DFT results

Task: estimate the rSCAN result for RhB2 [Pmmn].
Answer: volume 9 Å³/atom

Task: estimate the r²SCAN result for In2GeF6 [Fm-3m].
Answer: volume 17 Å³/atom

Task: estimate the r²SCAN+rVV10 result for Pd4In [Imma].
Answer: volume 16 Å³/atom

Task: estimate the revTPSS result for Fe4Ga3Ge [Im-3m].
Answer: volume 11 Å³/atom